DFT results

With DD-RSH-CAM+SOC, we obtain for monoclinic IrSbP (P21/c, monoclinic) a calculated bandgap of 1.1 eV.

Calculations on Ni3Pd (Pmm2) with DFT-HSE06 yield a calculated bandgap of 0.0 eV.

With DFT-HSE06, we obtain for monoclinic aluminium monotelluride (AlTe) (C2/m, monoclinic) a calculated bandgap of 2.1 eV.

With LDA (VWN), we obtain for monoclinic tin tetrafluoride (SnF4) (C2/c, monoclinic) a calculated bandgap of 3.2 eV.

With DFT-HSE06, we obtain for rhombohedral RaLi4P2 (R-3m, rhombohedral) a calculated bandgap of 1.3 eV.

Calculations on Y4RuGa12 (Im-3m) with DFT-r2SCAN yield a calculated bandgap of 0.0 eV.

Calculations on monoclinic VRbOCl4 (C2, monoclinic) with DFT-HSE06 yield a calculated bandgap of 2.6 eV.

Calculations on Nb3SICl6 (P3m1) with DFT-HSE06 yield a calculated bandgap of 1.7 eV.

With r2SCAN+rVV10, we obtain for Nb2S2IBr (Imm2) a calculated bandgap of 0.3 eV.

Calculations on rhombohedral KRbCl2F12 (R-3, rhombohedral) (ε_biax = +1% in the (11-20) plane) with DFT-PBEsol yield a calculated bandgap of 3.3 eV.

Calculations on monoclinic PdBa3P (P21/c, monoclinic) with DFT-HSE06 yield a calculated bandgap of 0.0 eV.

Calculations on triclinic NbAuSe4 (P-1, triclinic) with r2SCAN+rVV10 yield a calculated bandgap of 0.0 eV.